First-principles data

Formula, Space group, Functional, Bulk modulus B [GPa]
Co-Ru compound CoRu3, "Pm-3m, cubic", DFT (r2SCAN), 286
Au-Zn-Mg compound Au8Zn2Mg, "C2/m, monoclinic", PET-MAD-S 1.6 (machine-learned potential), 107